Computed values

NaCu₂TeCl₈ in P1̄ / r²SCAN+U+rVV10 / unit cell volume (Z = 1): 291.8 Å³ / volume per atom: 24.32 Å³
NbRuCo₂ in P4/mmm / PBE / unit cell volume: 51.85 Å³ / number of formula units Z: 1
YNiGa₆ in P4/mmm / r2SCAN / unit cell volume: 137.8 Å³ / number of formula units Z: 1
YGa in Cmcm / MACE-MPA-0 (machine-learned potential) / unit cell volume (Z = 4): 192.8 Å³